DFT results

SevenNet-0 (machine-learned potential) gives Cd_{Zn} in AsInSeZn [R3m, rhombohedral] (1 in 7) a ΔE_sub of 0.04 eV.
r²SCAN predicts that CaO6V2 [C2/m, monoclinic] has an E_hull of 0.0 meV per atom, an E_coh of 5.98 eV per atom and a crystallographic density Dx of 3.10 g/cm^3.